DFT results

crystal & symmetry & method & energy of formation [eV/atom] \\
\hline
V$_3$KO$_7$ & #12 & r2SCAN+U & -2.5 \\